crystal	space group	method	lightness (L*)	redness (a*)	CIELAB b* (+ yellow, − blue)	C*_ab
Mg₂Pd₈Ag	C2/m	r2SCAN	82	0.00	5	5
Sc₅RhGa₄	P4/mmm	r2SCAN	80	0.00	4	4
Sc2Zn16In	R3m	r2SCAN	82	0.00	-5	5
La₂Cu₂Ga	Cmmm	r2SCAN	81	-3	3	4
ScTi₂TaN₄	P2/m	r2SCAN	90	-4	31	32
Li₃Ni₄Ge₄	I-43m	r2SCAN	77	-8	-2	8
La₄SiSe₂S	P2/m	r2SCAN+rVV10	58	3	1	3
TmHg	Pm-3m	r2SCAN	76	1	-3	4
L12 TaIr₃	Pm-3m	r2SCAN	80	-2	-2	2
Ca2FePdN	P4/mmm	r2SCAN	78	-1	4	4
ZrPd₂Al₅	I4/mmm	r2SCAN	79	0.00	3	3
La₂Pt₃ZnGa₄	P-4m2	r2SCAN	79	-1	5	5
Sr₃Ga₃Al	C2/m	r2SCAN	76	1	-3	3
In₇Sn₂Bi₃	P2/m	r2SCAN+rVV10	93	0.00	0.00	0.00
HfTi₂Si	Cmcm	r2SCAN	76	4	3	5
YScAl₂	P4/mmm	r2SCAN	82	0.00	4	4
CaPdAl₄	Cmcm	r2SCAN	83	2	0.00	2
TlTe	I4/mcm	r2SCAN+rVV10	75	0.00	-2	2
La₄PdZn₃	P4/mmm	r2SCAN	81	-3	0.00	3
BaSrBi	F-43m	r2SCAN+rVV10	58	1	-13	13
Pt₃Zn₈	C2/m	r2SCAN	78	2	-2	3
Li₂Mg₂RhPdZn₂	P-4m2	r2SCAN	85	3	7	7
Ba₆Au₅Sn	Immm	r2SCAN	70	4	13	14
Mg₄In₅Al	P4/mmm	r2SCAN	95	-1	1	1